| crystal | space group | functional | remark | result |
|---|---|---|---|---|
| Ba2As2O5 | P21/c | r2SCAN | - | conventional cell volume (Z = 2) 320.0 Å³; volume per atom 17.78 Å³ |
| monoclinic LiMg2ScS4 | P2/m | r2SCAN | - | volume of the conventional unit cell (Z = 1) 141.0 Å³ |
| tetragonal Lu2ScAlO6 | I4/m | MACE-MPA-0 (machine-learned potential) | - | cell volume V (20 atoms) 221.9 Å³ |
| Ga8SbBr8Cl7 | C2 | rev-vdW-DF2 | - | unit cell volume 1480 Å³; number of formula units Z 2 |
| monoclinic In4AlN3Sb2 | Cm | PET-OMat-S (machine-learned potential) | doubtful: it relaxed to a cell whose proportions differ from the given one's by over 8% | volume of the unit cell 419.8 Å³; number of formula units Z 2 |
| monoclinic MgZn2HgSTe3 | Pm | PBEsol | - | cell volume V 226.8 Å³; number of formula units Z 1 |
| tetragonal Pb2TiSnO6 | P4/mmm | r2SCAN | - | conventional cell volume 129.3 Å³; number of formula units Z 1; volume per atom 12.93 Å³ |
| NaCl-type thallium(I) iodide | - | PBE | - | unit cell volume (8 atoms) 361.5 Å³; volume per atom 45.19 Å³ |
| monoclinic Bi3SbO2Se4 | Cm | BEEF-vdW | - | unit cell volume 523.4 Å³; number of atoms in the cell 20 |
| orthorhombic KNa4I5 | Immm | PBEsol | - | volume of the unit cell 698.0 Å³; number of atoms in the cell 20 |
| monoclinic Hg2Mo2TeO9 | P2_1/c | r2SCAN+rVV10 | - | conventional cell volume 819.3 Å³; number of atoms in the cell 56; volume per atom 14.63 Å³ |
| hexagonal La23PtAl72 | P-6m2 | PBEsol | - | cell volume (96 atoms) 2051 Å³ |
| orthorhombic BaCaCdAsBi | Cmc2_1 | PET-OMAD-S (machine-learned potential) | - | volume of the unit cell (20 atoms) 611.5 Å³ |
| triclinic SnAu2F8 | P-1 | rVV10 | - | unit cell volume (11 atoms) 165.5 Å³ |
| rhombohedral NaLi2InF6 | R3 | PBEsol | - | unit cell volume (hexagonal axes, Z = 3) 352.1 Å³ |
| monoclinic Mg3HfZr2N6 | C2/m | PBEsol | - | unit-cell volume 269.3 Å³; number of atoms in the cell 24; volume per atom 11.22 Å³ |
| tetragonal SrIrSi | P4/nmm | r2SCAN+rVV10 | - | unit cell volume (Z = 2) 142.8 Å³ |
| tetragonal La2NiPtBi2 | P-4m2 | LDA | - | unit cell volume (6 atoms) 151.0 Å³; volume per atom 25.17 Å³ |
| monoclinic InAlPAs | Cm | GFN1-xTB (tight binding) | - | cell volume 189.5 Å³; number of formula units Z 2; volume per atom 23.68 Å³ |
| orthorhombic CaPtGa | Pnma | r2SCAN | - | conventional cell volume (12 atoms) 237.6 Å³ |
| cubic LiZr63 | Im-3m | r2SCAN | - | unit cell volume (Z = 2) 2949 Å³ |
| Sc3HfZn4 | P4/mmm | r2SCAN+SOC | - | unit-cell volume 145.8 Å³; number of formula units Z 1 |
| PdNiGe2 | P21/c | PBE | - | cell volume V (16 atoms) 244.2 Å³ |
| cubic perovskite AlLaO3 | - | PBEsol+D3(BJ) | - | unit cell volume 52.55 Å³; number of formula units Z 1 |